Computed values

1. Ca6MoO8 (space group I4/mmm), Ca 2p photoelectron line, reference: calcium, in space group 225: r²SCAN initial-state BE shift -2.50 eV
2. Ba2InRuO6 (space group P-3m1), Ru 3d photoelectron line, reference: ruthenium, in space group 194: r²SCAN initial-state BE shift 1.31 eV